Computed values

With r²SCAN+rVV10, we obtain for EuMn$_2$Sb$_2$ in P$\bar{3}$m1 an E$_F$-referenced center of mass of the occupied Sb 5s partial DOS of -9.93 eV, a Sb 5p orbital occupancy per atom of 4.2 and an E$_F$-referenced center of mass of the occupied Sb 5p partial DOS of -3.00 eV.

With r²SCAN+U+rVV10, we obtain for K$_2$TlCu$_2$Cl$_6$ in C2/m an E$_F$-referenced center of mass of the occupied Cu 3d partial DOS of -2.85 eV, a Cl 3p orbital occupancy per atom of 5.6 and an E$_F$-referenced center of mass of the occupied Cl 3p partial DOS of -2.68 eV.

With DFT-r2SCAN, we obtain for La$_2$Cu$_3$AgAs$_4$ in P$\bar{4}$m2 an E$_F$-referenced center of mass of the occupied Ag 4d partial DOS of -5.78 eV, an As 4s orbital occupancy per atom of 1.6, an E$_F$-referenced center of mass of the occupied As 4s partial DOS of -11.69 eV, an As 4p orbital occupancy per atom of 3.9 and an E$_F$-referenced center of mass of the occupied As 4p partial DOS of -3.93 eV.

Calculations on InAs$_3$ in R$\bar{3}$m with DFT-r2SCAN yield an E$_F$-referenced center of mass of the occupied As 4p partial DOS of -3.03 eV.

With DFT-r2SCAN, we obtain for Sc$_6$AsP$_5$ in C2/m an E$_F$-referenced center of mass of the occupied P 3p partial DOS of -2.60 eV.

Calculations on Cs3Pb2Br9 in P-3m1 with r²SCAN+rVV10 yield an E$_F$-referenced center of mass of the occupied Br 4p partial DOS of -2.09 eV.

Calculations on Sc$_3$ZrAs$_4$ in Cmmm with DFT-r2SCAN yield an E$_F$-referenced center of mass of the occupied As 4p partial DOS of -3.31 eV.

With r²SCAN+rVV10, we obtain for La7GeP5 in Cmcm an E$_F$-referenced center of mass of the occupied Ge 4p partial DOS of -1.25 eV, a P 3p orbital occupancy per atom of 3.8 and an E$_F$-referenced center of mass of the occupied P 3p partial DOS of -2.32 eV.

With r²SCAN+rVV10, we obtain for Sn$_3$Te$_3$Se in P2$_1$/m an E$_F$-referenced center of mass of the occupied Te 5p partial DOS of -2.52 eV, a Se 4p orbital occupancy per atom of 4.4 and an E$_F$-referenced center of mass of the occupied Se 4p partial DOS of -3.51 eV.

With r²SCAN+rVV10, we obtain for La$_8$IrAs$_3$Te$_4$ in R$\bar{3}$m an E$_F$-referenced center of mass of the occupied Te 5p partial DOS of -3.37 eV.

With r²SCAN+rVV10, we obtain for Ag5GeTe6 in C2/m an E$_F$-referenced center of mass of the occupied Te 5s partial DOS of -11.37 eV, a Te 5p orbital occupancy per atom of 4.4 and an E$_F$-referenced center of mass of the occupied Te 5p partial DOS of -2.91 eV.

With DFT-r2SCAN, we obtain for Y$_8$CP$_3$S$_3$ in R$\bar{3}$m an E$_F$-referenced center of mass of the occupied S 3p partial DOS of -5.07 eV.